Calculated properties

SSeSn2 in Cm, monoclinic; mBEEF (remark: doubtful: the cell's symmetry or starting geometry may have kept it from a lower structure); unit cell volume 213.1 Å³; number of formula units Z 2
AlHf4Zr in P-6, hexagonal; rMS-RPBEl; cell volume 127.2 Å³; number of atoms in the cell 6
Hg7SSeTe5 in Cm, monoclinic; LDA; volume of the conventional unit cell (28 atoms) 878.6 Å³
K2TlVSe4 in I-42m; PET-MAD-S 1.6 (machine-learned potential); cell volume V (16 atoms) 487.5 Å³
Co4Cu3Ni5 in Pmm2, orthorhombic; PET-OMat-S (machine-learned potential); unit cell volume (Z = 1) 132.7 Å³
CuLiS3Sn in Cc, monoclinic; r²SCAN; unit cell volume (Z = 4) 503.3 Å³
RuB4 in P42/nmc; HSE06; volume of the unit cell (10 atoms) 76.70 Å³
Pd5InBi in P4/mmm; r²SCAN; conventional cell volume (Z = 1) 125.4 Å³